First-principles data

[r²SCAN] NaSbS2 (C2): calculated density = 3.60 g/cm^3, formation energy with respect to competing phases = 9 meV/atom, energy of cohesion = 3.18 eV per atom; vs expt.: NaSbS2 (β, NaCl type, high-temperature modification, Fm-3m): density 3.6 g/cm³ (X-ray density)
[PBEsol] WSiAs (P4/nmm): lowest ω_opt(Γ) (< 0 if imaginary) = 115.1 cm⁻¹
[PBEsol] NbFe4Al5 (Amm2): calculated density = 5.95 g/cm^3, DOS at E_F = 0.27 per eV per atom
[HSE06] Zn2SiO4-III: computed minimum direct band gap = 4.66 eV, calculated density = 4.20 g/cm^3, formation energy with respect to competing phases = 13 meV/atom; vs expt.: Zn2SiO4 (willemite, R-3): band gap 5.4 eV, density 4 g/cm³
[PBE] AlNaRb2Sb2 (Ibam): computed minimum direct band gap = 1.19 eV
[r2SCAN+U] Cr3Fe2LiO8 (R3m): computed minimum direct band gap = 1.83 eV
[r2SCAN+rVV10] Nb3K2Br9 (C2/m): formation energy = -1.34 eV per atom
[HSE06] PtCd2O4 (Pbam): computed minimum direct band gap = 2.13 eV, calculated density = 9.43 g/cm^3, formation energy with respect to competing phases = -7 meV/atom
[r²SCAN] TlSbP2O8 (P-3): formation energy = -1.98 eV per atom
[r2SCAN+rVV10] ordered ZrSe2.25S0.75 (Pm): V/N = 23.1 Å^3/atom
[PBEsol] ZnCd2Ge (F-43m): computed bandgap = 0.00 eV
[r2SCAN+rVV10] TlGaTe2 (I4/mcm): calculated density = 7.18 g/cm^3, formation energy with respect to competing phases = -75 meV/atom, energy of cohesion = 3.04 eV per atom
[r²SCAN] Ag3NaO2 (Ibam): electron effective mass = 1.03 m0
[SevenNet-l3i5 (machine-learned potential)] NbVMo (I4mm): lowest ω_opt(Γ) (< 0 if imaginary) = 153.9 cm⁻¹
[PBEsol+DMFT at 600 K with a fixed double counting, paramagnetic] Ga4Cr2Lu (I4/mmm), double counting: fixed, kelvin: 600: DMFT gap in the paramagnetic phase = 0.0 eV, DMFT quasiparticle mass enhancement m*/m_b = 3.4, DMFT electronic specific heat coefficient per formula unit = 45.6 mJ/(mol K²), maximum single-axis long-lived local moment of the paramagnetic phase from DMFT = 1.9 μB, largest single-axis instantaneous local moment from dynamical mean-field theory = 2.80 μB
[r²SCAN] Fr4TlIBr4 (R3m): formation energy = -1.69 eV per atom
[HSE06] PdAl2S4 (P42/mnm): computed minimum direct band gap = 2.92 eV
[HSE (33% exact exchange) defect energies in mass action] zinc-doped GaSb containing 45 mol% GaAs, with a dopant concentration of 10^19.89 cm⁻³, grown at 700 °C and anion share 0.55: log₁₀ of the hole density in cm⁻³ = 19.89, log10 of the number of compensating elementary charges per cm³ = 15.44, log₁₀ of the solubility C_sol in cm⁻³ = 20.29, dopant supersaturation = -0.204 eV
[PET-OMAD-S (machine-learned potential)] ordered CdTe0.75Se0.25 (P-43m): transverse acoustic velocity v_T in polycrystalline form = 1.508 km s⁻¹, Debye temperature derived from elastic moduli = 158.1 K
[HSE06] AuK2As (Cmcm): magnetic moment = 0.00 Bohr magnetons per atom
[r²SCAN] Hg2As3Cl (C2/c): calculated density = 7.22 g/cm^3, formation energy with respect to competing phases = -28 meV/atom, energy of cohesion = 2.08 eV per atom
[LAK] CaSrAsI (Pmm2), (001)-plane biaxial strain: +1%: electron effective mass = 0.32 m0
[PBE] hcp Re, (0001)-plane biaxial strain: +2.4%: DOS near E_F (about ±0.2 eV) = 0.950 states/eV per atom, strain-induced change in total energy = 35.70 meV/atom, average of the two in-plane principal stresses (tension taken as positive) = 14.98 GPa
[r²SCAN] SnCrNaO4 (Pm): magnetic moment = 0.00 Bohr magnetons per atom